r2SCAN+rVV10 run on TaNbSb₂ [C2/m] finished: cell volume = 517.4 Å³, number of formula units Z = 6